Compound; Symmetry; System; lab value; Theory; Remark; Result
trigonal KCdSbCl6; #149; (0001)-plane biaxial strain: -3%, cell clamped out of plane; -; HSE06; -; lowest zone-center optical phonon frequency (negative if imaginary) 27.20 1/cm
Sr3Ca4Bi4; Immm; -; -; r²SCAN+rVV10; -; DOS at the Fermi level (SOC included) 0.34 per eV per atom
CuPF6; Fm-3m; -; -; vdW-DF3-opt1; -; mean atomic volume 14 Å^3/atom
monoclinic ZrTi2SSe5; #8; -; -; BEEF-vdW; -; mean atomic volume 25 Å^3/atom
BaAg; Pnma; (101) surface, ending in Ba over Ba and Ag; -; r²SCAN; -; change in distance of the outermost Ba atoms from the slab midplane on relaxation -0.18 Å
La3IrPt; C2/m; -; -; r²SCAN; -; single-crystal elastic constant C46 4.2 GPa
orthorhombic Ba2BiScS5; #36; -; -; r²SCAN+rVV10 shifted to the HSE06 gap; -; "computed blueshift of the absorption onset from the bandgap 0.40 eV; optical absorption edge at 10 μm⁻¹ (direct transitions only) 2.87 eV; α_direct at λ = 589 nm 1.3 per μm; theoretical maximum power conversion efficiency of a 0.5 μm thick solar cell from direct absorption 17.4 %"
orthorhombic Y2InSbO7; #74; -; -; r²SCAN; -; "Y-projected mean phonon frequency 162 1/cm; In-projected mean phonon frequency 184 1/cm; Sb-projected mean phonon frequency 252 1/cm; O-projected mean phonon frequency 435 1/cm"
orthorhombic PbOs2O2Cl6; #71; -; -; r²SCAN+rVV10; -; computed direct band gap 0.73 eV
Ag2Al2Te3Se; C2; -; -; r²SCAN+rVV10; -; mean atomic volume 29 Å^3/atom
orthorhombic Ag4Zn3In; #71; -; -; r²SCAN; -; "reflectivity at 450 nm 77 %; reflectivity at 550 nm 76 %; reflectivity at 633 nm 74 %; reflectivity at 650 nm 73 %"
MgVNi6; P4/mmm; -; -; r²SCAN; -; "modulus of the vanadium nuclear quadrupole coupling e²Qq/h 0.269 MHz; highest ν_NQR(V) 0.058 MHz"
tetragonal Ru2IrGa4; #139; -; -; r²SCAN; -; "average Ru Bader charge -0.64 e; average Ir Bader charge -1.10 e; average Ga Bader charge 0.60 e"
orthorhombic NbPt4; #74; -; -; r²SCAN; -; "ħω_p (intraband, unscreened) 3.27 eV; smallest eigenvalue of the unscreened plasma frequency tensor 2.84 eV; solar energy absorption of an opaque layer 38 %; VLT (10 nm film) 10 %; spectral width of the hyperbolic regime 0.00 eV; average imaginary part of the interband relative permittivity (800–2500 nm) 48"
orthorhombic YMg5Ni2; #71; -; -; r²SCAN; -; "Y 4d contribution to N(EF) in states per eV per Y atom 0.97; Ni 3d contribution to N(EF) in states per eV per Ni atom 0.50"
monoclinic Cu2ZrO5; #11; -; -; r²SCAN; -; net magnetization 0.0 μB/atom
monoclinic Y2AlSi2; #12; -; -; r²SCAN; -; computed Eg 0.0 eV
hexagonal TiSTe; #187; -; -; rVV10; -; mean atomic volume 23 Å^3/atom
monoclinic CH3BO2N2; #4; -; -; the Bethe-Salpeter equation (on r²SCAN's bands); -; "BSE-calculated electron–hole binding energy of the lowest-lying spin-singlet exciton 2.261 eV; singlet–triplet energy gap ΔEST 252.1 meV; f_osc (first bright exciton, optimal polarization) 28.1 per nm³; total oscillator strength of the first bright excitonic transition 9.37 per nm³; E(first non-dark singlet) − E(S1) 1 meV; energy offset ΔE of the lowest optically bright exciton from the lowest singlet state 796 meV"
Sc2Ti2ReAl3; I-4m2; -; -; PET-OMat-S (machine-learned potential); -; formation energy from the elements -0.4 eV per atom
Hf3AlC2 MAX phase; P63/mmc; -; -; r²SCAN, harmonic; -; "highest lattice vibrational frequency from the r2SCAN meta-GGA 666 1/cm; minimum r2SCAN phonon frequency at cell-doubling zone-boundary points (negative if imaginary) 28 1/cm; r2SCAN upper-to-lower edge frequency ratio of the lowest phonon band gap (1 if no gap) 1.453"
Bi3InTe6; R3m; holes; -; HSE06 + spin-orbit coupling; -; Seebeck coefficient (1e+20 cm⁻³ doping, 600 K) 111 μV/K
orthorhombic Y2PdGa; #38; -; -; r²SCAN; -; "real part of the dielectric function at 633 nm -2.8; imaginary dielectric function ε2(633 nm) 16"
monoclinic C2H14N2O6P2; #14; -; -; r²SCAN+rVV10; -; "formation energy relative to the convex hull 87 meV per atom; E_coh 4.06 eV per atom; mass density 1.67 g/cm^3"
Ni2AgSi4; R-3m; -; -; r²SCAN; -; density of states at the Fermi energy 0.22 per eV per atom
AuSn4Sb; Cmcm; -; -; r²SCAN; -; "L* 92; a* value 0.00; b* (CIELAB color) 3; colour coordinate C* (CIELAB) 3"
monoclinic Ba2InSe4; #11; -; -; r²SCAN+rVV10; -; "plasma frequency 2.97 eV; vF,rms 12.1 ×10⁵ m/s; bulk resistivity × electron mean free path 67.2 ×10⁻¹⁶ Ω m²; lowest plasma frequency ωp 0.11 eV; ωp,max 5.14 eV; electrical resistivity times electron mean free path (ρ·λ) for transport along the best axis 22.4 ×10⁻¹⁶ Ω m²"
cubic Ir3Co; #221; -; -; PBEsol; -; "D(E) averaged from about 0.2 eV below to about 0.2 eV above EF 1.409 states/eV per atom; direction-averaged Drude plasma frequency 8.556 eV; direction-averaged ρλ 3.862 10⁻¹⁶ Ω m²"
monoclinic Ga4TiO8; #12; H interstitial, growth conditions most conducive to defect formation; -; r²SCAN with HSE06 band edges; further charges may be stable; "energy of formation for net charge +1 with the electron chemical potential at the VBM -2.55 eV; energy of formation for net charge 0 with the electron chemical potential at the VBM 0.95 eV; energy of formation for net charge -1 with the electron chemical potential at the VBM 5.41 eV"
tetragonal Sc2ZrCo3; #123; -; -; N12; -; largest on-site spin moment 0.431 μ_B
orthorhombic ZrI3; #59; -; ZrI3 (phase not stated): formation enthalpy = -397.48 kJ/mol, or -1.0299 eV/atom (298 K); vdW-DF-cx; -; formation energy from the elements -1.0 eV per atom
orthorhombic Ca3Au; #62; -; -; r²SCAN; -; formation energy from the elements -0.5 eV per atom